crystal & symmetry & method & remark & result \\
\hline
Co2NiSn & Fm-3m & DFT-LDA & - & unit cell volume 195.0 Å³; number of formula units Z 4 \\
Li12WMo5O24 & P1 & HSE06 hybrid DFT & - & volume of the unit cell 570.8 Å³; number of atoms in the cell 42 \\
InMn & Pm$\bar{3}$m & r2SCAN meta-GGA & not the ground state & volume of the unit cell 37.98 Å³; number of atoms in the cell 2 \\
Mn$_2$CuNaF$_8$ & P$\bar{1}$ & r²SCAN+U & - & conventional cell volume 149.0 Å³; number of atoms in the cell 12 \\
Ru$_4$Sb$_3$AsS$_4$ & P1 & PET-OMAD-S (machine-learned potential) & - & unit cell volume 211.1 Å³; number of atoms in the cell 12 \\
Co$_3$TiB$_2$ & P6/mmm & PET-OMat-S (machine-learned potential) & - & unit cell volume 58.62 Å³; number of atoms in the cell 6 \\
NiMnCoRu & Pmmm & DFT (PBE) & - & unit cell volume (Z = 1) 47.00 Å³; volume per atom 11.75 Å³ \\
VCoSe$_4$ & Cmmm & PW91 & - & unit cell volume (Z = 2) 235.9 Å³ \\
GeSi$_3$ & P$\bar{4}$m2 & GFN1-xTB (tight binding) & - & unit cell volume 90.21 Å³; number of formula units Z 1 \\
W$_2$MoSe$_9$ & Cmmm & r2SCAN meta-GGA & - & unit cell volume (Z = 2) 773.6 Å³ \\
PbAg$_3$Ba & I4mm & HSE06 hybrid DFT & - & unit cell volume 276.5 Å³; number of atoms in the cell 10 \\
Ta2SbO6F3 & I222 & DFT (PBEsol) & - & unit-cell volume 1460 Å³; number of formula units Z 8; volume per atom 15.21 Å³ \\